Compound	Symmetry	Theory	Result
Ta₂Nb₅Sn	I4/mmm	r2SCAN	Bader partial charge averaged over Ta sites -0.08 e; Bader partial charge averaged over Nb sites 0.21 e; Bader partial charge averaged over Sn sites -0.89 e
KHgF₂	Pm	r2SCAN	Bader partial charge averaged over K sites 0.89 e; Bader partial charge averaged over Hg sites 0.67 e; Bader partial charge averaged over F sites -0.78 e
YPd₂Au₄	I4/mmm	r2SCAN	Bader partial charge averaged over Y sites 1.92 e; Bader partial charge averaged over Pd sites -0.03 e; Bader partial charge averaged over Au sites -0.47 e
K₂Mg(CO₃)₂	R3̄m	r2SCAN	Bader partial charge averaged over K sites 0.86 e; Bader partial charge averaged over Mg sites 1.80 e; Bader partial charge averaged over C sites 2.36 e; Bader partial charge averaged over O sites -1.37 e
LuCu₆O₈I	Fm3̄m	r2SCAN	Bader partial charge averaged over Lu sites 2.25 e; Bader partial charge averaged over Cu sites 1.18 e; Bader partial charge averaged over I sites -0.57 e; Bader partial charge averaged over O sites -1.10 e
Ta₂MoMn	Pmma	r2SCAN	Bader partial charge averaged over Ta sites 0.65 e; Bader partial charge averaged over Mo sites -0.62 e; Bader partial charge averaged over Mn sites -0.68 e
Ca₃Zn₈Al	R3m	r2SCAN	Bader partial charge averaged over Ca sites 1.29 e; Bader partial charge averaged over Zn sites -0.49 e; Bader partial charge averaged over Al sites 0.04 e
BaPbO₃	Imma	r2SCAN	Bader partial charge averaged over Ba sites 1.60 e; Bader partial charge averaged over Pb sites 2.12 e; Bader partial charge averaged over O sites -1.24 e
Ca₂MgIr₂	Immm	r2SCAN	Bader partial charge averaged over Ca sites 1.33 e; Bader partial charge averaged over Mg sites 1.43 e; Bader partial charge averaged over Ir sites -2.05 e
Bi2Se2S	R3m	r²SCAN+rVV10	Bader partial charge averaged over Bi sites 1.18 e; Bader partial charge averaged over Se sites -0.77 e; Bader partial charge averaged over S sites -0.82 e
NbReSi	P6̄2m	r2SCAN	Bader partial charge averaged over Nb sites 1.21 e; Bader partial charge averaged over Re sites -0.79 e; Bader partial charge averaged over Si sites -0.42 e
Zr₃Sn₂	P4/mbm	r2SCAN	Bader partial charge averaged over Zr sites 1.05 e; Bader partial charge averaged over Sn sites -1.57 e